Ga2SiSe (I-42d), gap: HSE06, wavelength: 2000, thickness: 500 by r2SCAN+rVV10 with independent particles and HSE06's gap, at 2000 nm -> refractive index at 2000 nm, if that lies below the direct gap 3.26, birefringence at 2000 nm, if that lies below the direct gap 0.058